Calculations on CaMg₂Pt₂ (space group I4/mmm, #139) with DFT (PBEsol) yield a B_0 of 80 GPa.

With r2SCAN meta-GGA, we obtain for YPd₃Sn₂ (space group P6₃/mmc, #194) a B_0 of 118 GPa.

Calculations on TiMoSi (space group Ima2, #46) with DFT (PBEsol) yield a B_0 of 201 GPa.

Calculations on Y₄GeS₄ (space group C2/m, #12) with r2SCAN meta-GGA yield a B_0 of 61 GPa.

With r2SCAN meta-GGA, we obtain for YIrSn (space group Pnma, #62) a B_0 of 129 GPa.

With r2SCAN meta-GGA, we obtain for SrRu₃O₉ (space group P2₁/m, #11) a B_0 of 126 GPa.

With r2SCAN+rVV10, we obtain for GaSCl (space group R3m, #160) a B_0 of 30 GPa.

With r2SCAN meta-GGA, we obtain for EuIrSi3 (space group I4mm) a B_0 of 122 GPa.

With r2SCAN meta-GGA, we obtain for Ti₄MnCo (space group P4/mmm, #123) a B_0 of 111 GPa.

With r2SCAN meta-GGA, we obtain for InIrO4 (space group P21/c) a B_0 of 205 GPa.

Calculations on YNi₂P₂ (space group P4/nmm, #129) with r2SCAN meta-GGA yield a B_0 of 154 GPa.

With r2SCAN+rVV10, we obtain for InBi (space group F-43m) a B_0 of 38 GPa.

Calculations on InAlSb₂ (space group P-4m2, #115) with r2SCAN+rVV10 yield a B_0 of 52 GPa.

Calculations on MgCd2ZnTe4 (space group P-42m) with DFT (PBEsol) yield a B_0 of 42 GPa.

Calculations on CaPdAuGa₂ (space group P4/nmm, #129) with r2SCAN meta-GGA yield a B_0 of 88 GPa.

With r2SCAN meta-GGA, we obtain for Sc₅Ge₂Sb₂ (space group Cmce, #64) a B_0 of 77 GPa.

In the lab, HfC (Fm-3m) shows a bulk modulus of 241 GPa (298 K). Calculations on rock-salt HfC (space group Fm-3m) with r2SCAN meta-GGA yield a B_0 of 246 GPa.

Calculations on Zr₃AsN (space group Cmcm, #63) with r2SCAN meta-GGA yield a B_0 of 170 GPa.

With r2SCAN+rVV10, we obtain for potassium tetraselenoantimonate (space group R3c, #161) a B_0 of 17 GPa.

Calculations on silver(I) sulfite (space group P2₁/c, #14) with r2SCAN meta-GGA yield a B_0 of 53 GPa.

With r2SCAN meta-GGA, we obtain for Ta3Co4Ge4 (space group Immm) a B_0 of 220 GPa.

Calculations on BaPdZn₃ (space group I4mm, #107) with DFT (PBEsol) yield a B_0 of 59 GPa.

With r2SCAN meta-GGA, we obtain for La2YGa4 (space group Immm) a B_0 of 57 GPa.

Calculations on K₂AlF₅·H₂O (space group Cmcm, #63) with r2SCAN meta-GGA yield a B_0 of 27 GPa.